Calculations on cubic TiN(100)/cubic ZnAl$_{2}$O$_{4}$(100) with r2SCAN+rVV10 yield a shortest distance across of 1.83 Å and an interface dipole of -2.56 eV.
Calculations on BaSrIr2Si2 (space group P4mm) with r2SCAN+rVV10 yield an interband ε2 (3 eV) of 5.9 and an interband ε2 (5 eV) of 4.8.
With r2SCAN, we obtain for La3Si2O8Cl (space group C2/c) (at 300 K) a lattice thermal conductivity within one 100 nm grain (a) of 1.2 W/(m K), a lattice thermal conductivity within one 100 nm grain (b) of 1.2 W/(m K) and a lattice thermal conductivity within one 100 nm grain (c) of 1.6 W/(m K).
Calculations on NiCu$_{5}$ (space group No. 164) with r2SCAN yield a lattice constant a of 2.509 Å, a lattice constant c of 12.36 Å, a density of 9.273 g/cm³, a mean distance to the nearest neighbour of 2.500 Å and a shortest distance between two atoms of 2.490 Å.
With r2SCAN, we obtain for Hf$_{4}$GaSi$_{3}$ (space group No. 25) an electrons per atom (filled shells, Si 3p) of 2.9 and a band centre from the Fermi level (filled shells, Si 3p) of -3.90 eV.
Calculations on Rb2Bi2NpS6 (space group C2/m) with r2SCAN+rVV10 yield a calculated band gap of 1.37 eV.
Calculations on scandium sesquitelluride (Sc$_{2}$Te$_{3}$) (space group No. 166) with r2SCAN+rVV10 yield a calculated least direct gap of 1.37 eV.
With r2SCAN+U, we obtain for K$_{4}$Fe$_{2}$O$_{5}$ (space group No. 14) (T = 300 K) a frequency below which heat is carried in 100 nm grains (50%) of 59 cm-1 and a frequency below which heat is carried in 100 nm grains (90%) of 208 cm-1.
Calculations on SrSnGeO5 (space group P-1) (gap: G0W0) with the Bethe-Salpeter equation (on r2SCAN's bands) yield a binding energy of the lowest singlet exciton by the Bethe-Salpeter equation of 0.421 eV, a height of the first bright exciton above the lowest singlet of 321 meV, a separation of the lowest singlet from the first that isn't dark of 321 meV and a height of the lowest singlet exciton above the lowest triplet of 112.3 meV.
With r2SCAN+rVV10, we obtain for Fm-3m VN(100) on F-43m GaN(100) (remark: this method failed a lab check: work of separation) a work of separation of 2.75 J/m².
Calculations on TlCeTe$_{2}$ (space group No. 166) with r2SCAN+rVV10 yield a largest spin moment within a sphere of 1.05 μB.
With r2SCAN, we obtain for CoIrAl2 (space group Fm-3m) an interband ε2 (0.5 eV) of 31, an interband ε2 (0.75 eV) of 27, an interband ε2 (1 eV) of 24, an interband ε2 (1.25 eV) of 19, an interband ε2 (1.5 eV) of 21 and an interband ε2 (2 eV) of 15.
With HSE12s, we obtain for TiCuAl (space group Imma) a calculated band gap of 0.00 eV.
Calculations on triclinic Tl2Sb2TeSeS2(100) (space group No. 2) with r2SCAN+rVV10 yield a surface ionization energy of 4.90 eV.
With PET-OMAD-S (machine-learned potential), we obtain for La$_{2}$Pd$_{2}$PBiO$_{2}$ (space group No. 99) (remark: doubtful: it relaxed to a cell whose proportions differ from the given one's by over 8%) a lowest optical phonon at the zone centre (negative if imaginary) of -59.39 cm⁻¹.
Calculations on Fr$_{3}$Rb$_{2}$IO$_{6}$ (space group No. 12) with r2SCAN yield an energy above hull of 4 meV/atom, a density of 6.62 g/cm³ and a formation energy with spin-orbit coupling of -1.231 eV/atom.
With r2SCAN+rVV10, we obtain for RbMgScSe3 (space group P21/m) a field gradient Vzz (Rb) of -1.77 ×10²¹ V/m², a field gradient's asymmetry (Rb) of 0.94, a quadrupole coupling size (Rb) of 5.72 MHz, a highest NQR line (Rb) of 3.26 MHz, a field gradient Vzz (Mg) of 0.82 ×10²¹ V/m² and a field gradient's asymmetry (Mg) of 0.86.
Calculations on Y4PSeS2 (space group P2/m) with r2SCAN yield an absorption of a small sphere in water (400 to 700 nm) of 36 μm²/μm³ and an absorption of a small sphere in water (700 to 1350 nm) of 8.3 μm²/μm³.
Calculations on Cr2SiO4 (space group Fddd) with r2SCAN+U yield an elastic constant (C44) of 34.0 GPa, an elastic constant (C55) of 95.1 GPa and an elastic constant (C66) of 60.0 GPa.
Calculations on a Mg substitutional on Cu ($\mathrm{Mg_{Cu}}$) in chalcopyrite copper aluminium diselenide (growth conditions giving the lowest defect formation energy) with r2SCAN with HSE06 band edges (remark: further charges may be stable) yield a formation energy with Fermi level at valence band top (charge +1) of -0.39 eV, a formation energy with Fermi level at valence band top (charge 0) of 1.86 eV and a formation energy with Fermi level at valence band top (charge -1) of 4.38 eV.
Calculations on InScB$_{2}$N$_{4}$ (space group No. 121) (in the unit cell of InGaB$_{2}$N$_{4}$) with r2SCAN yield an elastic constant C11 of 348.8 GPa, an elastic constant C12 of 198.0 GPa, an elastic constant C13 of 237.9 GPa, an elastic constant C33 of 495.4 GPa and an elastic constant C44 of -18.85 GPa.
With r2SCAN, we obtain for Sr2YGaS5 (space group Cmc21) (at 300 K) a median speed (heat carriers along the best direction) of 1.8 km/s and a median lifetime (heat carriers along the best direction) of 6.3 ps.
With HSE06, we obtain for AcCmN2 (space group R-3m) a calculated band gap of 0.00 eV.
Calculations on Cu$_{2}$MgO$_{4}$ (space group No. 88) with r2SCAN yield an elastic constant (C11) of 248 GPa, an elastic constant (C12) of 74.6 GPa, an elastic constant (C13) of 92.4 GPa, an elastic constant (C33) of 294 GPa, an elastic constant (C44) of 71.0 GPa and an elastic constant (C66) of 51.3 GPa.